DFT results

DFT-r2SCAN gives MoGe2 (Pnma) a C_V,m at 50 K of 11.4 J/(mol K), a C_V,m at 100 K of 39.3 J/(mol K), a C_V,m at 200 K of 62.4 J/(mol K), a C_V,m at 298 K of 68.7 J/(mol K), a C_V,m at 600 K of 73.2 J/(mol K) and a C_V,m at 1000 K of 74.4 J/(mol K).
DFT-r2SCAN predicts that AgAuGa₂O₄ (No. 187) has a C_V,m at 50 K of 33.6 J/(mol K), a C_V,m at 100 K of 72.8 J/(mol K), a C_V,m at 200 K of 128.8 J/(mol K), a C_V,m at 298 K of 158.4 J/(mol K), a C_V,m at 600 K of 187.2 J/(mol K) and a C_V,m at 1000 K of 195.2 J/(mol K).
DFT-r2SCAN gives ZnS (zinc sulfide) (No. 156) a C_V,m at 50 K of 11.6 J/(mol K), a C_V,m at 100 K of 25.4 J/(mol K), a C_V,m at 200 K of 40.2 J/(mol K), a C_V,m at 298 K of 45.0 J/(mol K), a C_V,m at 600 K of 48.6 J/(mol K) and a C_V,m at 1000 K of 49.4 J/(mol K). When ZnS (sphalerite, F-43m) is measured, the heat capacity is 10.8 cal/(mol K) (298 K).
DFT-r2SCAN gives Li₂CdSiS₄ (No. 31) a C_V,m at 50 K of 38.4 J/(mol K), a C_V,m at 100 K of 84.0 J/(mol K), a C_V,m at 200 K of 144.0 J/(mol K), a C_V,m at 298 K of 169.6 J/(mol K), a C_V,m at 600 K of 191.2 J/(mol K) and a C_V,m at 1000 K of 196.0 J/(mol K).
r2SCAN+U gives CoInGaO₄ (No. 74) a C_V,m at 50 K of 16.8 J/(mol K), a C_V,m at 100 K of 52.5 J/(mol K), a C_V,m at 200 K of 107.8 J/(mol K), a C_V,m at 298 K of 135.8 J/(mol K), a C_V,m at 600 K of 163.1 J/(mol K) and a C_V,m at 1000 K of 170.1 J/(mol K).
DFT-r2SCAN predicts that FeAsSe (P21/c) has a C_V,m at 50 K of 9.3 J/(mol K), a C_V,m at 100 K of 34.5 J/(mol K), a C_V,m at 200 K of 59.7 J/(mol K), a C_V,m at 298 K of 67.2 J/(mol K), a C_V,m at 600 K of 72.9 J/(mol K) and a C_V,m at 1000 K of 74.1 J/(mol K).
DFT-r2SCAN gives HfSnO4 (I41md) a C_V,m at 50 K of 16.8 J/(mol K), a C_V,m at 100 K of 46.2 J/(mol K), a C_V,m at 200 K of 89.4 J/(mol K), a C_V,m at 298 K of 113.4 J/(mol K), a C_V,m at 600 K of 138.6 J/(mol K) and a C_V,m at 1000 K of 145.2 J/(mol K).
DFT-r2SCAN gives Zr₂Cd (No. 139) a C_V,m at 50 K of 30.0 J/(mol K), a C_V,m at 100 K of 56.7 J/(mol K), a C_V,m at 200 K of 69.6 J/(mol K), a C_V,m at 298 K of 72.3 J/(mol K), a C_V,m at 600 K of 74.1 J/(mol K) and a C_V,m at 1000 K of 74.7 J/(mol K).
DFT-r2SCAN gives half-Heusler ErPdSb a C_V,m at 50 K of 31.2 J/(mol K), a C_V,m at 100 K of 57.9 J/(mol K), a C_V,m at 200 K of 69.9 J/(mol K), a C_V,m at 298 K of 72.6 J/(mol K), a C_V,m at 600 K of 74.4 J/(mol K) and a C_V,m at 1000 K of 74.7 J/(mol K).
DFT-r2SCAN gives LiNdP₄N₈ (No. 62) a C_V,m at 50 K of 18 J/(mol K), a C_V,m at 100 K of 57 J/(mol K), a C_V,m at 200 K of 137 J/(mol K), a C_V,m at 298 K of 199 J/(mol K), a C_V,m at 600 K of 290 J/(mol K) and a C_V,m at 1000 K of 325 J/(mol K).
DFT-r2SCAN predicts that Ba₃ZnPtO₆ (No. 167) has a C_V,m at 50 K of 62 J/(mol K), a C_V,m at 100 K of 129 J/(mol K), a C_V,m at 200 K of 200 J/(mol K), a C_V,m at 298 K of 232 J/(mol K), a C_V,m at 600 K of 262 J/(mol K) and a C_V,m at 1000 K of 270 J/(mol K).
DFT-r2SCAN predicts that ZrNF (zirconium nitride fluoride) (No. 14) has a C_V,m at 50 K of 7.2 J/(mol K), a C_V,m at 100 K of 24.0 J/(mol K), a C_V,m at 200 K of 46.8 J/(mol K), a C_V,m at 298 K of 57.9 J/(mol K), a C_V,m at 600 K of 69.6 J/(mol K) and a C_V,m at 1000 K of 72.9 J/(mol K).
DFT-r2SCAN predicts that NaPrO₂ (No. 141) has a C_V,m at 50 K of 17.2 J/(mol K), a C_V,m at 100 K of 44.0 J/(mol K), a C_V,m at 200 K of 74.8 J/(mol K), a C_V,m at 298 K of 86.8 J/(mol K), a C_V,m at 600 K of 96.0 J/(mol K) and a C_V,m at 1000 K of 98.4 J/(mol K).
DFT-r2SCAN gives SrCuSbOSe2 (P21/m) a C_V,m at 50 K of 58.8 J/(mol K), a C_V,m at 100 K of 102.6 J/(mol K), a C_V,m at 200 K of 130.2 J/(mol K), a C_V,m at 298 K of 139.2 J/(mol K), a C_V,m at 600 K of 147.0 J/(mol K) and a C_V,m at 1000 K of 148.8 J/(mol K).
DFT-r2SCAN gives La₂EuS₄ (No. 122) a C_V,m at 50 K of 51.8 J/(mol K), a C_V,m at 100 K of 111.3 J/(mol K), a C_V,m at 200 K of 153.3 J/(mol K), a C_V,m at 298 K of 164.5 J/(mol K), a C_V,m at 600 K of 172.2 J/(mol K) and a C_V,m at 1000 K of 173.6 J/(mol K).
r2SCAN+U gives Co2GeO3 (P-1) a C_V,m at 50 K of 22.2 J/(mol K), a C_V,m at 100 K of 56.4 J/(mol K), a C_V,m at 200 K of 100.8 J/(mol K), a C_V,m at 298 K of 121.8 J/(mol K), a C_V,m at 600 K of 141.6 J/(mol K) and a C_V,m at 1000 K of 146.4 J/(mol K).